Computed values

La3PdGe3 (Imm2, #44) by DFT-PBEsol => unit cell volume (14 atoms) 343.7 Å³
PbSn4S5 (I4/mmm) by SevenNet-l3i5 (machine-learned potential) => unit cell volume (20 atoms) 507.4 Å³
Li2Sc4HfV2N8 (Pc, #7) by DFT-r2SCAN => unit cell volume (68 atoms) 702.4 Å³
HgInPSe (R3m, #160) by DFT-r2SCAN => unit cell volume (hexagonal axes, Z = 3) 328.6 Å³, volume per atom 27.38 Å³